DFT results

Q: What does PET-OMat-S (machine-learned potential) give for Cr2PdTe4 (C2/m) (remark: not the ground state)?
A: The unit cell volume is 335.7 Å³ and the number of formula units Z is 2.

Q: What does hybrid DFT (HSE06) give for Ni2PtCo3W2 (Pmm2)?
A: The cell volume V is 95.76 Å³ and the number of atoms in the cell is 8.

Task: estimate the DFT (PBE) result for Al3PAs2 (Imm2).
Answer: unit cell volume 271.2 Å³ and number of formula units Z 2

Task: estimate the DFT (r2SCAN) result for zirconium(IV) oxide (Pca2_1).
Answer: unit cell volume 136.9 Å³ and number of atoms in the cell 12

Q: What does PET-OMat-S (machine-learned potential) give for Sn2CuAuNi4 (Amm2)?
A: The unit-cell volume is 226.4 Å³ and the number of formula units Z is 2.

Q: What does MACE-MPA-0 (machine-learned potential) give for B2 ScRu (Pm-3m)?
A: The unit cell volume is 33.29 Å³ and the number of formula units Z is 1.

Task: estimate the DFT (PBEsol) result for K2GaF5 (P4/mmm).
Answer: volume of the conventional unit cell 136.2 Å³ and number of atoms in the cell 8

Task: estimate the MACE-MPA-0+D3(BJ) (machine-learned potential) result for Cd2Zn2SeTe3 (Amm2).
Answer: unit cell volume 482.1 Å³, number of atoms in the cell 16 and volume per atom 30.13 Å³

Task: estimate the MACE-MPA-0 (machine-learned potential) result for Au2PtLa (C2/c).
Answer: cell volume (16 atoms) 354.6 Å³

Q: What does MACE-MPA-0 (machine-learned potential) give for Zn3MgS2Se2 (P3m1)?
A: The unit-cell volume is 182.5 Å³, the number of atoms in the cell is 8 and the volume per atom is 22.81 Å³.

Task: estimate the r2SCAN+D3 result for BaLa2In2S7 (Pbam).
Answer: cell volume (24 atoms) 586.1 Å³

Q: What does PET-OMAD-S (machine-learned potential) give for Cd6Sn2TeSSe6 (Amm2)?
A: The unit cell volume is 749.8 Å³ and the number of atoms in the cell is 32.

Q: What does DFT (r2SCAN) give for Rh4SrSi3 (P4/mmm)?
A: The unit cell volume is 132.9 Å³ and the number of formula units Z is 1.

Q: What does DFT (PBE) give for TiZrC (R3m)?
A: The unit cell volume (hexagonal axes) is 136.5 Å³ and the number of atoms in the cell is 9.

Task: estimate the DFT (r2SCAN) result for PbCu3InS4 (Ama2).
Answer: volume of the conventional unit cell (Z = 4) 728.9 Å³ and volume per atom 20.25 Å³

Task: estimate the DFT (PBEsol) result for SnSi2 (P-3m1).
Answer: cell volume V 143.6 Å³, number of formula units Z 2 and volume per atom 23.94 Å³